First-principles data

We ran PET-OMat-S (machine-learned potential) on MgZn$_3$Te$_4$ (Pmm2) and found that its unit cell volume (8 atoms) is 246.2 Å³.
We ran MACE-MPA-0 (machine-learned potential) on Co$_4$AlB (I422) and found that its unit cell volume (Z = 2) is 124.2 Å³.
When USAs (P4/nmm) is calculated with GGA-PBEsol, the volume of the unit cell is 114.6 Å³, the number of atoms in the cell is 6 and the volume per atom is 19.09 Å³.
We ran PET-MAD-S 1.6 (machine-learned potential) on Li$_2$LuCl$_5$ (I4/m) and found that its unit cell volume is 379.8 Å³, its number of atoms in the cell is 16 and its volume per atom is 23.73 Å³.
We ran vdW-DF-cx on AlCu (P4/mmm) and found that its unit-cell volume is 26.70 Å³ and its number of formula units Z is 1.
When Li$_2$Ga$_2$Se$_3$S (Cm) is calculated with PET-MAD-S 1.6 (machine-learned potential), the unit-cell volume (16 atoms) is 357.9 Å³.
When GaBN$_2$ (Aem2) is calculated with rev-vdW-DF2, the cell volume V (Z = 4) is 174.4 Å³.
When Al$_3$PSb$_2$ (I$\bar{4}$m2) is calculated with PW91, the volume of the unit cell is 325.8 Å³ and the number of atoms in the cell is 12.
We ran HSE on K$_2$AgPdCl$_5$ (P4/mmm) and found that its volume of the conventional unit cell (Z = 1) is 260.8 Å³.
We ran r²SCAN on Cd$_3$Hg$_2$S$_5$ (Imm2) and found that its unit cell volume is 514.7 Å³ and its number of formula units Z is 2.
When CdBi$_2$ (P$\bar{3}$m1) is calculated with vdW-DF2, the unit cell volume is 111.9 Å³ and the number of atoms in the cell is 3.
When Sr2LaGaSe5 (Cmc21) is calculated with r²SCAN+rVV10, the unit cell volume (Z = 4) is 1007 Å³ and the volume per atom is 27.96 Å³.